Computed values

Within r²SCAN, a configurationally random alloy of Ni₀.₇₅Fe₂.₂₅P (space group I4̄, tetragonal) is found to have a heat of formation of -0.29 eV per atom. Within r2SCANh, Cu₂₃BiAgAs₇S₃₂ (space group Cmm2, orthorhombic) is found to have a heat of formation of -0.27 eV per atom. Cu₂Sc₂Ba₃O₅S₂ (space group I4/mmm, tetragonal) was studied in BEEF-vdW, where its heat of formation equals -2.49 eV per atom. Within BEEF-vdW, LuLiF₄ (space group I4₁/a, tetragonal) is found to have a heat of formation of -3.83 eV per atom.